Computed values

Formula  Space group  Case  Functional  Result  experimental value
trigonal barium disilicide (BaSi2)  -  under 0.5 GPa  PET-OMAD-S (machine-learned potential)  frequency of the lowest Γ-point optical mode (negative values denote imaginary frequencies) 142.5 cm⁻¹; orientation-averaged linear thermal expansion coefficient αL(300 K) 9.867 ppm/°C; in-plane (⊥ c) coefficient of linear thermal expansion at room temperature 9.371 ppm/°C; c-axis coefficient of thermal expansion (CTE) at room temperature 10.86 ppm/°C; Gruneisen gamma at room temperature 0.999; constant-pressure heat capacity at room temperature 68.79 J/(mol K)  BaSi2 (Pnma) at ambient pressure: linear thermal expansion coefficient = 8.2 10⁻⁶/K (293 to 923 K)
TiMo  Cmmm  -  PBEsol  frequency of the lowest Γ-point optical mode (negative values denote imaginary frequencies) 175.7 cm⁻¹; orientation-averaged linear thermal expansion coefficient αL(300 K) 7.800 ppm/°C; Gruneisen gamma at room temperature 1.714; constant-pressure heat capacity at room temperature 48.60 J/(mol K); standard entropy at 298.15 K 60.64 J/(mol K)  -
AgTa3  Pm-3n  -  PBEsol  frequency of the lowest Γ-point optical mode (negative values denote imaginary frequencies) 76.06 cm⁻¹; orientation-averaged linear thermal expansion coefficient αL(300 K) 7.960 ppm/°C; Gruneisen gamma at room temperature 2.006; constant-pressure heat capacity at room temperature 101.56 J/(mol K); standard entropy at 298.15 K 166.80 J/(mol K)  -
aluminum phosphide (AlP)  P4_2/mnm  -  PBEsol  frequency of the lowest Γ-point optical mode (negative values denote imaginary frequencies) 42.23 cm⁻¹; orientation-averaged linear thermal expansion coefficient αL(300 K) 2.157 ppm/°C; constant-pressure heat capacity at room temperature 41.56 J/(mol K); standard entropy at 298.15 K 43.90 J/(mol K)  AlP (F-43m): linear thermal expansion coefficient = 4.5 10⁻⁶/K (300 K); AlP (zincblende, F-43m): heat capacity = 42.2 J/(mol K), standard entropy = 47.3 J/(mol K) (298.15 K)